Simulation summary

With DFT (r2SCAN), we obtain for Rh3BaGe6 in Cmcm an avg. Bader vol. (Ba) of 26.0 Å³, an avg. Bader vol. (Rh) of 17.5 Å³ and an avg. Bader vol. (Ge) of 19.3 Å³.
Calculations on ThCeKTe6 in Amm2 with r2SCAN+rVV10 yield an avg. Bader vol. (K) of 22.5 Å³, an avg. Bader vol. (Ce) of 21.2 Å³, an avg. Bader vol. (Th) of 23.0 Å³ and an avg. Bader vol. (Te) of 41.1 Å³.
With DFT (r2SCAN), we obtain for Pt2Pd8Fe in C2/m an avg. Bader vol. (Fe) of 10.6 Å³, an avg. Bader vol. (Pd) of 14.9 Å³ and an avg. Bader vol. (Pt) of 16.6 Å³.
With DFT (r2SCAN), we obtain for AlCr4Ti in F-43m an avg. Bader vol. (Ti) of 10.3 Å³, an avg. Bader vol. (Cr) of 14.2 Å³ and an avg. Bader vol. (Al) of 10.4 Å³.
Calculations on In6La5Ca in Cmmm with DFT (r2SCAN) yield an avg. Bader vol. (Ca) of 15.7 Å³, an avg. Bader vol. (La) of 26.5 Å³ and an avg. Bader vol. (In) of 36.5 Å³.
With DFT (r2SCAN), we obtain for Pt3NbMg2Sb3 in Cc an avg. Bader vol. (Mg) of 6.0 Å³, an avg. Bader vol. (Nb) of 15.1 Å³, an avg. Bader vol. (Pt) of 27.2 Å³ and an avg. Bader vol. (Sb) of 25.8 Å³.
Calculations on Zr20Ge13 in P2/m with DFT (r2SCAN) yield an avg. Bader vol. (Zr) of 16.6 Å³ and an avg. Bader vol. (Ge) of 24.6 Å³.
Calculations on Zn11NiSc in C2/m with DFT (r2SCAN) yield an avg. Bader vol. (Sc) of 12.3 Å³, an avg. Bader vol. (Ni) of 13.4 Å³ and an avg. Bader vol. (Zn) of 14.6 Å³.
With DFT (r2SCAN), we obtain for AlLa2P3 in C2/c an avg. Bader vol. (La) of 22.5 Å³, an avg. Bader vol. (Al) of 6.0 Å³ and an avg. Bader vol. (P) of 31.8 Å³.
Calculations on Ca2SeS in R-3m with DFT (r2SCAN) yield an avg. Bader vol. (Ca) of 13.6 Å³, an avg. Bader vol. (Se) of 37.1 Å³ and an avg. Bader vol. (S) of 34.0 Å³.
With DFT (r2SCAN), we obtain for ScRbSiO4 in P2_1/m an avg. Bader vol. (Rb) of 26.5 Å³, an avg. Bader vol. (Sc) of 8.9 Å³, an avg. Bader vol. (Si) of 2.8 Å³ and an avg. Bader vol. (O) of 16.4 Å³.
Calculations on AlBa4SbO8 in Cmmm with DFT (r2SCAN) yield an avg. Bader vol. (Ba) of 23.0 Å³, an avg. Bader vol. (Al) of 3.5 Å³, an avg. Bader vol. (Sb) of 8.8 Å³ and an avg. Bader vol. (O) of 13.8 Å³.